DFT results

r2SCAN+U gives SnNiK₂O₄ (C2) a magnetisation of 0.18 T.
r2SCAN+U+rVV10 gives Mn₃BrCl₇ (P3m1) a calculated band gap of 0.00 eV.
r2SCAN+rVV10 predicts that Rb₆AtCl₅ (C2/m) has a mean Bader basin volume (Rb) of 29.4 Å³, a mean Bader basin volume (At) of 63.2 Å³ and a mean Bader basin volume (Cl) of 41.2 Å³.
MACE-MPA-0 (machine-learned potential) predicts that Mg₂Ge₂As₃P (C2) has a lowest optical phonon at the zone centre (negative if imaginary) of 71.17 cm⁻¹.
r2SCAN shifted to the HSE06 gap predicts that Mg2HfO4 (C2/m) has a refractive index at long wavelengths of 1.76, an electronic permittivity of 3.11, a refractive index at 589 nm of 1.79, a birefringence at long wavelengths of 0.102, a birefringence at 589 nm of 0.109 and a Abbe number of 48.
r2SCAN+U gives PuNaO₃ (Pnma) a net moment of 0.60 μB per atom.
r2SCAN meta-GGA predicts that MoNb₂Zr (Immm) has a permittivity at 633 nm (ε1) of -4.1 and a permittivity at 633 nm (ε2) of 26.
PBEsol+SOC gives MnAl2Pd9 (P-3m1) a net moment of 0.35 μB per atom.
r2SCAN+U predicts that α-MnO₂ has a field gradient Vzz (Mn) of 1.07 ×10²¹ V/m², a field gradient's asymmetry (Mn) of 0.22, a quadrupole coupling size (Mn) of 8.53 MHz and a highest NQR line (Mn) of 2.53 MHz.
r2SCAN meta-GGA predicts that AlTa₂ZrC₂ (P6₃/mmc) has a unscreened plasma energy of free electrons of 3.84 eV, a least unscreened plasma energy over polarisations of 2.25 eV, a lowest plasmon of 21.36 eV, a sunlight absorbed by an opaque piece of 47 %, a daylight through a 10 nm film of 24 % and a width of hyperbolic range of 0.02 eV.
r2SCAN meta-GGA predicts that Zn₂Sc₂AsSbO₂ (P4mm) has an energy of formation of -1.75 eV per atom.
r2SCAN meta-GGA gives Mg6Au5Sn (Immm) an interband ε2 (3 eV) of 2.9 and an interband ε2 (5 eV) of 3.3.
r2SCAN meta-GGA predicts that beta1-Ni₃Si has a states at the Fermi level per eV per atom of its element (Ni 3d) of 0.65 and a states at the Fermi level per eV per atom of its element (Si 3p) of 0.053.
SevenNet-0 (machine-learned potential) predicts that the point defect Se_{Pd} in kotulskite (PdTe) (P6₃/mmc) (1 in 16) has a substitution energy of 1.07 eV.
HSE06 hybrid DFT gives Os₂NiBa₄O₁₂ (R3̄m) a calculated least direct gap of 0.78 eV.
r2SCAN meta-GGA predicts that the 193Ir Mössbauer spectrum of ScNiIr2B (P4/mmm) has an isomer shift against Ir metal (Ir) of -0.05 mm/s.
r2SCAN+rVV10 predicts that CuSbTe3 (P21/m) has a states at the Fermi level per eV per atom of its element (Cu 3d) of 0.22, a states at the Fermi level per eV per atom of its element (Sb 5s) of 0.036, a states at the Fermi level per eV per atom of its element (Sb 5p) of 0.13, a states at the Fermi level per eV per atom of its element (Te 5s) of 0.016 and a states at the Fermi level per eV per atom of its element (Te 5p) of 0.44.
r2SCAN meta-GGA gives ZrSr₂O₄ (Pbam) an electron mass (along c) of 0.50 m_e, an electron mass (along a) of 0.95 m_e and an electron mass (along b) of 1.3 m_e.
r2SCAN meta-GGA gives the 3d core orbital of lanthanum in Au₄LaSi₂ (Cmmm) (reference: fcc lanthanum, in space group 225) an initial state part of the shift of 0.05 eV.
r2SCAN meta-GGA gives the 99Ru Mössbauer spectrum of HfRuIrGa (F-43m) an isomer shift against Ru metal (Ru) of -0.54 mm/s and a quadrupole coupling (Ru) of 0.00 mm/s.
r2SCAN+U+rVV10 gives MnZrF6 (C2/m) a mean Bader basin volume (Mn) of 10.4 Å³, a mean Bader basin volume (Zr) of 9.9 Å³ and a mean Bader basin volume (F) of 15.0 Å³.
r2SCAN+rVV10 gives IrGaCl₆ (C2) a mean Bader basin volume (Ga) of 9.2 Å³, a mean Bader basin volume (Ir) of 14.6 Å³ and a mean Bader basin volume (Cl) of 26.0 Å³.
SevenNet-l3i5 (machine-learned potential) gives HfPtSi (P-62m) (remark: without LO-TO splitting) a top optical phonon of 371 cm⁻¹.
r2SCAN meta-GGA predicts that BaPb3S4 (Cmmm) (+1.6% uniaxial strain along [010]) has an energy relative to the unstrained cell of 2.571 meV/atom and a uniaxial stress, positive in tension of 1.766 GPa.